Calculated properties

When K$_2$SeS$_4$ [C2/m, #12] is calculated with r²SCAN+rVV10, the total magnetic moment is 0.00 μB/formula unit.